First-principles data

Calculations on eta-AuSn₄ (Ccce) with PBE yield a unit cell volume (Z = 4) of 525.8 Å³.
With PET-OMat-S (machine-learned potential), we obtain for chalcopyrite ZnSnAs₂ (I4̄2d) a unit cell volume of 421.4 Å³ and a number of formula units Z of 4.